Computed values

* Ca3YRhO6 in R-3c, rhombohedral: r²SCAN square root of the c-axis mean-square displacement (MSD) of O at 298 K 0.076 Å, rms thermal displacement of O atoms normal to the c axis at 298 K 0.093 Å
* Sr4CaF10 in I4/m: r²SCAN square root of the c-axis mean-square displacement (MSD) of Sr at 298 K 0.081 Å, rms thermal displacement of Sr atoms normal to the c axis at 298 K 0.081 Å, square root of the c-axis mean-square displacement (MSD) of Ca at 298 K 0.085 Å, rms thermal displacement of Ca atoms normal to the c axis at 298 K 0.086 Å, square root of the c-axis mean-square displacement (MSD) of F at 298 K 0.100 Å, rms thermal displacement of F atoms normal to the c axis at 298 K 0.100 Å
* 2H-CuFeO2: r2SCAN+U square root of the c-axis mean-square displacement (MSD) of Cu at 298 K 0.063 Å, rms thermal displacement of Cu atoms normal to the c axis at 298 K 0.128 Å, square root of the c-axis mean-square displacement (MSD) of Fe at 298 K 0.085 Å, rms thermal displacement of Fe atoms normal to the c axis at 298 K 0.066 Å, square root of the c-axis mean-square displacement (MSD) of O at 298 K 0.067 Å, rms thermal displacement of O atoms normal to the c axis at 298 K 0.079 Å
* Na2Er2O(BO3)2 in P2_1/c, monoclinic: r²SCAN square root of the a-axis mean-square displacement of Na at 298 K 0.103 Å, √⟨u_b²⟩ of Na at 298 K 0.134 Å, square root of the c-axis mean-square displacement (MSD) of Na at 298 K 0.114 Å, square root of the a-axis mean-square displacement of Er at 298 K 0.067 Å, √⟨u_b²⟩ of Er at 298 K 0.061 Å, square root of the c-axis mean-square displacement (MSD) of Er at 298 K 0.067 Å